{"compound": "Br6Na3Y", "space_group": "Fddd", "method": "two-component LDA", "positron lifetime in the perfect crystal [ps]": 288}